DFT results

crystal  space group  case  method  calculated band gap [eV]
BaMgIn3  I4mm, tetragonal  -  HSE06  0.00
CdHg2SnTe4  I-4  -  HSE06  0.75
MgTi3O6  R-3  (11-20) surface, 7.7 Å film  r2SCAN  0.26
Th2H2TeS2  R-3m, rhombohedral  -  r2SCAN+rVV10  2.96
Cs2CdNp2S6  C2/m, monoclinic  -  r2SCAN+rVV10  1.11
Hf4Cr  I4/m, tetragonal  on the lattice of Ta4Cr  OFR2  0.00
C5H8N4O  P2_1/c, monoclinic  -  HSE06  5.13
B6N6H10  C2/c  -  HSE06  5.59